{"compound": "Hf3Zn", "space_group": "Pm-3m", "method": "HSE06", "unit-cell volume [Å³]": 80.89, "number of formula units Z": 1}
{"compound": "YAlN2", "space_group": "P-6m2", "method": "LDA", "cell volume V (4 atoms) [Å³]": 53.98}
{"compound": "ScIn2GaN4", "space_group": "Cm", "method": "MACE-MPA-0 (machine-learned potential)", "volume of the unit cell (16 atoms) [Å³]": 189.4}
{"compound": "Kr", "space_group": "P6_3/mmc", "method": "LDA", "cell volume V (2 atoms) [Å³]": 75.56}
{"compound": "CuAsN2", "space_group": "I-42d", "method": "LDA", "unit cell volume (16 atoms) [Å³]": 173.0}
{"compound": "Y6ScAlN8", "space_group": "P2/m", "method": "PBEsol", "conventional cell volume [Å³]": 211.1, "number of formula units Z": 1}
{"compound": "klockmannite CuSe", "space_group": "P63/mmc", "method": "MACE-MPA-0 (machine-learned potential)", "cell volume (12 atoms) [Å³]": 247.0}
{"compound": "V10AgAu", "space_group": "C2/m", "method": "r2SCAN", "cell volume [Å³]": 333.3, "number of formula units Z": 2}
{"compound": "VMnP", "space_group": "P-62m", "method": "r²SCAN+rVV10", "volume of the unit cell [Å³]": 107.5, "number of formula units Z": 3}
{"compound": "LuCo2Ge2", "space_group": "Fmmm", "method": "HISS", "unit cell volume [Å³]": 296.3, "number of formula units Z": 4}
{"compound": "Sr2GaPbN", "space_group": "P2_1/m", "method": "r2SCAN", "volume of the unit cell [Å³]": 261.9, "number of atoms in the cell": 10, "volume per atom [Å³]": 26.19}
{"compound": "CaMgY2O8", "space_group": "Cm", "method": "r2SCAN", "cell volume V [Å³]": 307.6, "number of formula units Z": 2}